Q: What does DFT (r2SCAN) give for K₂LiScI₃Br₃ in Cm, monoclinic?
A: The mean atomic volume is 34 Å^3/atom.

Task: estimate the r2SCAN with HSE06 band edges result for a cobalt-for-magnesium substitution in HP-clinoenstatite MgSiO₃ (at (0, 0.1, 0.25), Wyckoff 4e, for the growth condition that minimizes the defect's E_f).
Answer: ΔE_f(q = +1) with the Fermi energy at the VBM -1.71 eV, ΔE_f(q = 0) with the Fermi energy at the VBM 0.34 eV and ΔE_f(q = -1) with the Fermi energy at the VBM 5.92 eV

Q: What does r2SCAN+rVV10 with HSE06 band edges give for Fm-3m Pt(111) on Fm-3m HfO2(111), fit 2 (remark: this method failed a lab check: a barrier's change between two metals on one substrate)?
A: The Φ_Bn is 2.58 eV and the Φ_Bp is 2.85 eV.
Experimentally, Pt on HfO2 has a Schottky barrier for electrons of 3.3 eV (film, from band gap minus valence band offset, XPS) and a Schottky barrier for holes of 2.8 eV (film, 298 K, insulator valence band top to Pt Fermi level, XPS valence band spectra).

Task: estimate the HSE03 result for CoNiAs in P4/nmm, tetragonal.
Answer: mean atomic volume 12 Å^3/atom

Q: What does r2SCAN+U give for AgCoInF₆ in P3̄1c, trigonal?
A: The shear modulus is 14.9 GPa, the Young's modulus of elasticity is 40.8 GPa, the Poisson ratio is 0.37, the ρ_calc is 4.97 g/cc, the modulus of hydrostatic compression is 40.8 GPa and the universal anisotropy factor A_U is 1.5.

Task: estimate the r2SCAN+rVV10 result for Cs₂PdCl₆ in Fm3̄m, cubic.
Answer: conduction-band effective mass 0.92 mₑ

Q: What does r2SCAN + spin-orbit coupling give for CaLa2Ta2N6 in I4/mmm (remark: The undoped crystal's own electrons and holes change the coefficient by 10 μV/K or more up to 10¹⁸ per cm³ at 300 K, up to 10¹⁹ at 600 K and up to 10²⁰ at 900 K, and the second set's often at heavier doping and lower temperature too. Those values, of which some even have their sign reversed, hang on the gap, and on giving electrons and holes the same relaxation time. r2SCAN usually makes a gap too narrow. HSE06 gives these bands a gap of 0.78 eV)?
A: The intrinsic S at T = 300 K (DOS scattering model) is -480 μV/K, the intrinsic S at T = 600 K (DOS scattering model) is -256 μV/K and the intrinsic S at T = 900 K (DOS scattering model) is -173 μV/K.

Q: What does MACE-MPA-0 (machine-learned potential) give for BaAgZn₂Ga in Imm2, orthorhombic?
A: The B_0 is 37 GPa.

Task: estimate the DFT (r2SCAN) result for LiHg2AlSe4 in I-42m.
Answer: formation energy per atom -0.8 eV per atom

Q: What does hybrid DFT (HSE06) give for Pb₃Zn₂SeSTe₃ in Cm, monoclinic?
A: The calculated VBM–CBM gap is 1.2 eV.

Q: What does DFT (LDA) give for La2Ni3Ge in P-6m2?
A: The calculated VBM–CBM gap is 0.0 eV.

Task: estimate the r2SCAN+U result for NiO in Fm-3m.
Answer: Raman efficiency dS/dΩ of the most intense line 0 ×10⁻⁹ per cm per sr and Raman efficiency summed over all modes 0 ×10⁻⁹ per cm per sr

Task: estimate the r2SCAN+rVV10 result for Te₂Se in P3̄m1, trigonal.
Answer: N(E_F) 0.29 per eV per atom

Task: estimate the DFT (r2SCAN) result for LiScPu2O8 in Cmmm.
Answer: conduction-band effective mass 2.80 mₑ

Q: What does DFT (r2SCAN) give for CuCdAlS₃ in Cm, monoclinic (at 300 kelvin)?
A: The frequency at 50% cumulative lattice thermal conductivity is 32 cm-1 and the frequency at 90% cumulative lattice thermal conductivity is 114 cm-1.

Q: What does DFT (r2SCAN) give for MgAg₈Ga₄ in C2/m, monoclinic?
A: The unscreened Drude plasma energy is 6.33 eV, the minimum unscreened ħω_p over polarizations is 6.11 eV, the first (lowest) plasmon energy is 9.99 eV, the localized surface plasmon resonance quality factor −ε_1/ε_2 at 633 nm is 1.0, the solar absorptance of an opaque sample is 22 % and the luminous transmittance of a 10 nm thick film is 24 %.